V₁₂Mo₂SiGe (Fm3̄) by vdW-DF2 -> cell volume 924.0 Å³, number of formula units Z 4
HfN (P6₃/mmc) by PET-OMAD-S (machine-learned potential) -> cell volume V (4 atoms) 45.37 Å³
L21 TiCu₂Al by LDA -> unit cell volume 204.3 Å³, number of atoms in the cell 16
Cd₃SSe₂ (Cm) by Stillinger-Weber (force field) -> volume of the conventional unit cell 640.9 Å³, number of formula units Z 4, volume per atom 26.71 Å³